First-principles data

r²SCAN predicts that B2 ScAg has a λ of 0.40, a proportion of the total e-ph coupling strength λ carried by the three lowest-lying branches of 67 %, a superconducting transition temperature of 0.18 K, an anisotropic superconducting transition temperature of 0.20 K, a McMillan T$_c$ of 0.22 K and a superconducting transition temperature from the Allen–Dynes formula of 0.22 K.

r²SCAN gives ZrTiTe4 [P2/m] a λ of 0.35, a proportion of the total e-ph coupling strength λ carried by the three lowest-lying branches of 20 %, a superconducting transition temperature of 0.00 K, an anisotropic superconducting transition temperature of 0.20 K, a γ (with electron-phonon mass enhancement) of 5.6 mJ/(K² mol of formula units) and a spin-summed density of states at the Fermi energy of 0.29 per eV per atom.

r²SCAN gives NaCl-type ErP a λ of 0.10, a proportion of the total e-ph coupling strength λ carried by the three lowest-lying branches of 12 %, a superconducting critical temperature T$_c$ in the absence of 4f moments of 0.00 K, a superconducting critical temperature T$_c$ in anisotropic theory with 4f magnetism ignored of 0.00 K, a γ (with electron-phonon mass enhancement) of 0.41 mJ/(K² mol of formula units) and a spin-summed density of states at the Fermi energy of 0.08 per eV per atom.

PBEsol gives Y5Zr3Ni16As12 [P-62m] a λ of 0.38, a proportion of the total e-ph coupling strength λ carried by the three lowest-lying branches of 7 %, a superconducting transition temperature of 0.22 K, an anisotropic superconducting transition temperature of 0.29 K, a McMillan T$_c$ of 0.25 K and a superconducting transition temperature from the Allen–Dynes formula of 0.25 K.

In experiments on Mo3Si (Pm-3n), the superconducting temperature is 1.3 K. r²SCAN predicts that A15 Mo$_3$Si has a λ of 0.43, a proportion of the total e-ph coupling strength λ carried by the three lowest-lying branches of 9 %, a superconducting transition temperature of 0.77 K, an anisotropic superconducting transition temperature of 0.85 K, a McMillan T$_c$ of 0.86 K and a superconducting transition temperature from the Allen–Dynes formula of 0.87 K.

PBEsol with spin–orbit coupling gives CaAuAl [Pnma] a λ of 0.28, a proportion of the total e-ph coupling strength λ carried by the three lowest-lying branches of 24 %, a superconducting transition temperature of 0.00 K, an anisotropic superconducting transition temperature of 0.00 K, a γ (with electron-phonon mass enhancement) of 3.6 mJ/(K² mol of formula units) and a spin-summed density of states at the Fermi energy of 0.39 per eV per atom.

r²SCAN gives Er$_5$Si$_3$ [P6$_3$/mcm] a λ of 0.30, a proportion of the total e-ph coupling strength λ carried by the three lowest-lying branches of 25 %, a superconducting critical temperature T$_c$ in the absence of 4f moments of 0.00 K, a superconducting critical temperature T$_c$ in anisotropic theory with 4f magnetism ignored of 0.00 K, a γ (with electron-phonon mass enhancement) of 11 mJ/(K² mol of formula units) and a spin-summed density of states at the Fermi energy of 0.47 per eV per atom.